Computed values

We ran DFT (r2SCAN) on Mg<sub>2</sub>Zn (P-62m, hexagonal) and found that its unit cell volume is 171.5 Å³, its number of formula units Z is 3 and its volume per atom is 19.06 Å³.

When KTlPb (P4/nmm) is calculated with DFT (r2SCAN), the unit cell volume (Z = 2) is 219.2 Å³ and the volume per atom is 36.53 Å³.

When LiAg3Cd2Ge2Se6Te2 (P1) is calculated with PET-OMat-S (machine-learned potential), the unit cell volume (16 atoms) is 451.7 Å³.

When AlB<sub>2</sub>InSb<sub>4</sub> (I-42m, tetragonal) is calculated with DFT-PBEsol, the unit cell volume (16 atoms) is 389.2 Å³.

We ran r²SCAN+rVV10 on Cu<sub>2</sub>KSbSe<sub>4</sub> (I-42m, tetragonal) and found that its unit cell volume is 411.5 Å³, its number of atoms in the cell is 16 and its volume per atom is 25.72 Å³.

We ran SCAN+rVV10 on AsCsGe (P3m1, trigonal) and found that its unit cell volume is 92.35 Å³ and its number of formula units Z is 1.

When Ge<sub>2</sub>Te<sub>5</sub> (C2/m, monoclinic) is calculated with hybrid DFT (HSE06), the unit cell volume is 461.9 Å³ and the number of formula units Z is 2.

When CSn<sub>5</sub> (P3m1, trigonal) is calculated with DFT-PBEsol, the unit cell volume is 169.0 Å³ and the number of formula units Z is 1.